DFT results

K2LaInI6 (R3) / r2SCAN+rVV10 / V$_{zz}$(La) 0.017 ×10²¹ V/m² / η$_Q$(La) 0.00 / absolute value of eQV_zz/h at the lanthanum nucleus 0.083 MHz / highest ν$_{NQR}$(La) 0.018 MHz / V$_{zz}$(In) 1.24 ×10²¹ V/m² / η$_Q$(In) 0.00
BaAg$_2$SiS$_4$ (I222, orthorhombic), elements: metals / r2SCAN+rVV10 / minimum anti-site pair energy 1.47 eV
La$_5$Mo$_4$O$_{16}$ (P1, triclinic) / r2SCAN+U / magnetization 0.10 T
ZnIn$_2$TeSe$_3$ (P1, triclinic), hole self-trapping / r2SCAN+rVV10 (remark: no self-trapped carrier was found) / E$_{ST}$ 0.00 eV